compound	space group	functional	remark	result
Sc₂RuPd	P4/mmm	hybrid DFT (HSE06)	-	unit cell volume (Z = 1) 67.99 Å³
TiMo	R3̄m	LAK	-	unit cell volume (hexagonal axes) 102.2 Å³; number of atoms in the cell 6
ZrMoSe₂Te₂	Pm	r²SCAN+rVV10	-	unit cell volume (Z = 1) 150.2 Å³
Zr3RhIr2Sn3	P-62c	DFT (r2SCAN)	-	unit cell volume 343.1 Å³; number of formula units Z 2
ordered Ca₀.₅Sr₀.₅O₂	I422	DFT-PBEsol	-	unit cell volume 148.4 Å³; number of atoms in the cell 12
BiGaO3	R-3	hybrid DFT (HSE06)	doubtful: it relaxed to a cell whose proportions differ from the given one's by over 8%	unit cell volume (hexagonal axes, Z = 6) 513.7 Å³; volume per atom 17.12 Å³
WO₃	P4̄2₁m	CHGNet 0.3.0 (machine-learned potential)	-	unit cell volume (Z = 4) 231.8 Å³
ordered Ta₁.₅Nb₁.₅Pb	R32	MACE-MPA-0 (machine-learned potential)	-	unit cell volume (hexagonal axes) 457.4 Å³; number of atoms in the cell 24
CdAs₂O₆	P3̄1m	DFT (LDA)	-	unit cell volume 98.88 Å³; number of formula units Z 1
RbPt₂Ge₂	I4/mmm	DFT-PBE	-	unit cell volume (Z = 2) 249.3 Å³
cubic SrVO3	Pm-3m	DFT (r2SCAN)	-	unit cell volume 56.65 Å³; number of formula units Z 1
Mg₅PdGa	P4/mmm	DFT-PBEsol	-	unit cell volume 138.9 Å³; number of atoms in the cell 7
LaRuPN	P4/nmm	DFT (r2SCAN)	-	unit cell volume (Z = 2) 127.4 Å³
SrAu₅	P6/mmm	DFT (r2SCAN)	-	unit cell volume 127.9 Å³; number of atoms in the cell 6; volume per atom 21.32 Å³
Hf₅Fe	C2/m	SevenNet-l3i5 (machine-learned potential)	-	unit cell volume 243.8 Å³; number of atoms in the cell 12; volume per atom 20.32 Å³
BiInO₃	Pnma	DFT (r2SCAN)	-	unit cell volume 291.0 Å³; number of formula units Z 4
Hf4AuC2As	P-6m2	DFT (LDA)	-	unit cell volume 123.2 Å³; number of formula units Z 1
InGa₃As₂Sb₂	Fmm2	PET-MAD-S 1.6 (machine-learned potential)	-	unit cell volume 868.8 Å³; number of formula units Z 4
ScOs2B2	Fddd	DFT (r2SCAN)	-	unit cell volume (40 atoms) 549.2 Å³
Pt2GeSi	P21/m	SevenNet-l3i5 (machine-learned potential)	-	unit cell volume 130.2 Å³; number of formula units Z 2
AuAs₃O₈	C2/m	MACE-MPA-0 (machine-learned potential)	-	unit cell volume 363.3 Å³; number of atoms in the cell 24
Mn₅S₆	P3̄1c	DFT-PBEsol	not the ground state	unit cell volume 296.7 Å³; number of formula units Z 2; volume per atom 13.49 Å³
TiCoIrIn	F4̄3m	DFT (r2SCAN)	-	unit cell volume (16 atoms) 241.6 Å³; volume per atom 15.10 Å³
Ba8CaSe3Te6	P31m	DFT-PBEsol	-	unit cell volume (18 atoms) 691.6 Å³
YZrI6	P-62m	r²SCAN+rVV10	-	unit cell volume (Z = 2) 652.6 Å³
Cs₂MnO₄	Pnma	r²SCAN+U	-	unit cell volume 591.4 Å³; number of formula units Z 4; volume per atom 21.12 Å³
CaTiO₃	P4mm	SCAN	-	unit cell volume 58.26 Å³; number of atoms in the cell 5
NiTe	P6₃/mmc	DFT-PBEsol	-	unit cell volume (8 atoms) 143.0 Å³; volume per atom 17.87 Å³
RbCrHfF7	Cm	r²SCAN+U	-	unit cell volume (40 atoms) 600.0 Å³; volume per atom 15.00 Å³
Tl₂SnF₆	Fm3̄m	r²SCAN+U	-	unit cell volume (Z = 4) 654.1 Å³
ZrNi₆Si₄	P6̄m2	DFT (r2SCAN)	-	unit cell volume 132.3 Å³; number of atoms in the cell 11
Ti₂V₃MoN₆	P3m1	MACE-MPA-0 (machine-learned potential)	-	unit cell volume 111.2 Å³; number of atoms in the cell 12; volume per atom 9.266 Å³